Task: estimate the vdW-DF-cx result for CoPt2 (space group I4/mmm).
Answer: density of states within about 0.2 eV of the Fermi level 0.935 states/eV per atom, mean Fermi velocity 4.348 10⁵ m/s, spin polarisation near the Fermi level -49.68 % and largest spin moment on one atom 1.945 μB

Task: estimate the HSE06 result for C14H8AgN5 (space group C2/c).
Answer: calculated least direct gap 2.81 eV and calculated band gap with spin-orbit coupling 2.71 eV